Computed values

Q: What does r2SCAN+rVV10 give for InGaSeS (space group P-3m1) (at 300 K)?
A: The median heat-carrier MFP is 77 nm, the v_median of heat-carrying phonons is 1.9 km/s and the median phonon scattering time for heat-carrying modes is 36 ps.

Task: estimate the HSE result for Te_{P} in CuIn₃P₂Te₂ (space group P4̄m2, No. 115).
Answer: (+/0) CTL above the VBM 0.80 eV and (+/0) CTL below the CBM 0.00 eV

Task: estimate the HSE06+BSE result for B₃InN₄ (space group P4̄3m, No. 215).
Answer: E_b (lowest direct exciton) 0.271 eV and refractive index at λ = 589 nm from the Bethe–Salpeter equation 2.379

Task: estimate the r2SCAN + SOC result for conduction-band electrons in BaIrP (space group P2₁3, No. 198) (remark: The undoped crystal's own electrons and holes change the coefficient by 10 μV/K or more up to 10²¹ per cm³ at 300 K, up to 10²¹ at 600 K and up to 10²¹ at 900 K, and the second set's often at heavier doping and lower temperature too. Those values, of which some even have their sign reversed, hang on the overlap, and on giving electrons and holes the same relaxation time. r2SCAN can close a real gap. HSE06 gives these bands no gap).
Answer: (S²σ/τ)_max at T = 300 K 0.018 ×10¹⁰ W/(m K² s), (S²σ/τ)_max at T = 600 K 0.050 ×10¹⁰ W/(m K² s) and (S²σ/τ)_max at T = 900 K 0.082 ×10¹⁰ W/(m K² s)

Q: What does r²SCAN give for HfO₄Zn₂ (space group C2/m, No. 12) (at 300 kelvin)?
A: The cubic force at classical thermal amplitudes (% of harmonic) is 18, the four-phonon percentage of the total scattering rate of heat-carrying phonons is 8 and the coherence contribution to lattice thermal conductivity in percent is 2.

Q: What does r2SCAN with HSE06 band edges give for Pt_{In} in ZnInGaO₄ (IGZO) (space group R3m, No. 160) (remark: further charges may be stable)?
A: The ZPL position for hole capture by a center of charge 0 is 2.64 eV, the reorganisation energy λ for hole capture by a centre of charge 0 is 1.27 eV, the mean energy of the phonons coupled to hole capture by a centre of charge 0 is 48 meV, the lower limit on the Huang–Rhys factor for hole capture by a center of charge 0 is 26.2, the crossing-point barrier for nonradiative multiphonon hole capture by the center in charge state 0 is 0.37 eV and the peak photon energy emitted if hole capture by the 0 charge state is radiative is 1.38 eV.

Task: estimate the r2SCAN+rVV10 result for F₆HgPTl (space group Cm, No. 8).
Answer: convex hull distance ΔE_hull 63 meV per atom, atomisation energy per atom 3.70 eV per atom, mass per unit volume 6.30 g/cc and formation energy with SOC -2.340 eV per atom

Task: estimate the strained cells' stresses (r2SCAN+rVV10) result for ullmannite-type BiIrSe.
Answer: longitudinal modulus C_L as entered in AMSET 239 GPa

Task: estimate the r²SCAN result for IrLa₂Pt₃Si₄ (space group P4̄m2, No. 115).
Answer: unscreened intraband plasma energy 3.95 eV, lowest unscreened intraband plasma energy over electric-field directions 2.31 eV, lowest plasmon frequency 16.41 eV, absorptance averaged over the solar spectrum in the opaque limit 48 %, T_lum (film thickness 10 nm) 32 % and width of the hyperbolic region 0.00 eV

Q: What does rVV10 give for 4Hb-tantalum(IV) sulfide (space group P6₃/mmc, No. 194) ((112̄0) in-plane biaxial strain of -2.25%, no out-of-plane cell relaxation)?
A: The lowest zone-centre optic mode frequency (negative when imaginary) is 23.18 cm⁻¹.

Q: What does r2SCAN+U give for KMnO₄Sr (space group P2₁2₁2₁, No. 19)?
A: The electron density-of-states effective mass is 4.7 m_0, the effective density of states at the conduction band edge at 300 K is 2.6e+20 per cm³, the spacing of the two lowest conduction bands in the spin channel of the CBM is 0.00 eV, the E_CBM(opposite spin) − E_CBM is 0.85 eV, the hole eff. mass is 4.7 m_0 and the m*_DOS,h is 3.4 m_0.

Q: What does r2SCAN + SOC give for hole-type charge carriers in PbZrO₃ (lead zirconium oxide) (space group Amm2, No. 38)?
A: The peak relaxation-time-normalized power factor at 300 K with S at least 100 μV K⁻¹ in absolute value is 3.6 ×10¹⁰ W/(m K² s).